BaAl₂P₂ [P2₁/m] / r2SCAN shifted to the HSE06 gap / refractive index at 589 nm for light polarized at 33° to a 3.58 / refractive index nb at 589 nm 3.62 / index of refraction at 589 nm for light polarized 36° from the c-axis 4.24
MgSiAsP(001) surface [Cc], outermost layer half a plane of AsP, subsurface MgSi, from the bulk band edges / HSE06 hybrid DFT / surface ionization potential (IP) 5.96 eV
Fe₆O₇F₅ [C2] / HSE06 hybrid DFT / largest sphere-integrated Fe moment magnitude 3.95 μB / largest sphere-integrated O moment magnitude 0.11 μB / largest sphere-integrated F moment magnitude 0.11 μB
BaCuSn [Imm2] / PET-OMat-S (machine-learned potential) / E_f -0.36 eV/atom
TiTaW4 [Cmmm] / r2SCAN meta-GGA / plasma energy 5.86 eV / root-mean-square Fermi velocity 5.68 ×10⁵ m/s / figure of merit ρ0λ 8.94 ×10⁻¹⁶ Ω m² / lowest plasma frequency ωp 4.42 eV / highest plasma frequency ωp in any direction 6.67 eV / resistivity scaling figure of merit ρλ for the best axis 7.19 ×10⁻¹⁶ Ω m²
P42/mnm TaO2(100) on R-3m MgCN2(01-12), fit 2 / r2SCAN+rVV10 (remark: this method failed a lab check: work of separation) / interface separation energy 0.788 J/m²
elpasolite-type (NH₄)₂NaFeF₆ / r2SCAN+U / density ρ 2.45 g/cm3
YScUO6 [P-31c] / r2SCAN shifted to the HSE06 gap / ordinary refractive index at 589 nm 2.13 / c-axis refractive index at 589 nm 1.97
Ca2Al2SiO7 [P21] / r2SCAN meta-GGA (remark: signs depend on the cell's orientation) / piezoelectric matrix element d34 (strain-charge form) 2.4 pC/N / piezoelectric matrix element d36 (strain-charge form) 11.7 pC/N
Ti₃Co₂Au [P4/mmm] / r2SCAN meta-GGA / bare Drude plasma energy 4.15 eV / lowest principal unscreened plasma frequency 3.37 eV / energy of the lowest-lying plasmon 14.05 eV / opaque-surface solar absorptance α_sol 44 % / visible light transmittance of a 10 nm film 29 % / spectral width of the hyperbolic regime 0.00 eV
MnV₄Se₈ [F4̄3m] / r2SCAN meta-GGA / mean Mn on-site force constant 127 N/m / mean V on-site force constant 160 N/m / mean Se on-site force constant 124 N/m
Tl₃TcF₇ [Cm] / r2SCAN+rVV10 / mean local plus induced spin moment per Tc atom 3 μB